Simulation summary

1. diamond cubic Si (Fd-3m), substitutional Au dopant next to a substitutional B dopant (AuSi–BSi): r2SCAN E_bind for (Au_Si-B_Si)⁰ from Au_Si⁺¹ + B_Si⁻¹ (> 0 is attractive) 0.24 eV, E_bind for (Au_Si-B_Si)⁻¹ from Au_Si⁰ + B_Si⁻¹ (> 0 is attractive) -0.09 eV, E_bind for (Au_Si-B_Si)⁻² from Au_Si⁻¹ + B_Si⁻¹ (> 0 is attractive) -0.48 eV
2. rhombohedral TiTaIr3Pt3 intermetallic (R-3m): PBEsol magnetization M 0.00 μB per atom